zinc-blende BP (F-43m), temperature: 300 by Boltzmann equation in the hybrid HSE06 → HSE06-BTE ⟨κl⟩ at room temperature 555.09 W/m·K, smallest eigenvalue of the HSE06 κl tensor at room temperature 555.0 W/m·K, lattice thermal conductivity anisotropy ratio κ_max/κ_min at room temperature (BTE, HSE06) 1.00, average phonon linewidth-to-frequency ratio at room temperature from the Boltzmann transport equation with HSE06 0.14 %, coherence (tunnelling) conductivity normalised to total κL at room temperature (HSE06 + BTE) 0.11 % [observed: thermal conductivity 490 W/(m K)]